Compound  Space group  Theory  C11 [GPa]  C12 [GPa]  C13 [GPa]  C22 [GPa]  C23 [GPa]  C33 [GPa]
B₂O₁₆S₄Zn  No. 14  DFT-r2SCAN  66.1  50.2  43.8  138  45.1  89.9